When K2AgTaO4 (P4/mmm, no. 123) is calculated with r²SCAN, the conventional cell volume is 127.8 Å³ and the number of atoms in the cell is 8. When YTiNi (Pnma, no. 62) is calculated with HSE12s, the conventional cell volume is 228.7 Å³, the number of formula units Z is 4 and the volume per atom is 19.06 Å³. When SnSiO3 (Cmcm, no. 63) is calculated with MACE-MPA-0+D3(BJ) (machine-learned potential), the conventional cell volume is 243.1 Å³ and the number of formula units Z is 4. When La5TlSe4 (I4/m, no. 87) is calculated with SG4, the conventional cell volume (Z = 2) is 568.4 Å³. We ran r²SCAN on In2BPSb2 (I-4m2) and found that its conventional cell volume is 311.4 Å³ and its number of atoms in the cell is 12. When LiNbFeSn (F-43m, no. 216) is calculated with PET-OMat-S (machine-learned potential), the conventional cell volume (Z = 4) is 234.0 Å³ and the volume per atom is 14.63 Å³. We ran GGA-PBEsol on LaScP2 (R-3m, no. 166) and found that its conventional cell volume (hexagonal axes, 12 atoms) is 265.9 Å³ and its volume per atom is 22.16 Å³. We ran rev-vdW-DF2 on HfSiC2 (R3m, no. 160) and found that its conventional cell volume (hexagonal axes, Z = 3) is 157.9 Å³ and its volume per atom is 13.16 Å³. We ran HSEsol on Hg2GeSiAs4 (I-4) and found that its conventional cell volume is 383.0 Å³ and its number of formula units Z is 2. We ran DFT-LDA on Ca4CuZn (P4/mmm, no. 123) and found that its conventional cell volume (Z = 1) is 159.8 Å³. When cubic BAs (F-43m) is calculated with AM05, the conventional cell volume is 108.9 Å³ and the number of atoms in the cell is 8. When Rb2GaNpS5 (Cmc21, no. 36) is calculated with r2SCAN+rVV10, the conventional cell volume (36 atoms) is 1022 Å³. We ran r²SCAN on θ-TaN (P-6m2) and found that its conventional cell volume is 21.54 Å³ and its number of atoms in the cell is 2. When beta-NaFeO2-type MgSnN2 is calculated with GGA-PBEsol, the conventional cell volume is 222.8 Å³ and the number of atoms in the cell is 16. We ran r²SCAN on Nb2W3 (I4/mmm, no. 139) and found that its conventional cell volume is 166.3 Å³ and its number of atoms in the cell is 10. We ran r²SCAN on hexagonal close-packed Pd and found that its conventional cell volume is 30.12 Å³ and its number of atoms in the cell is 2.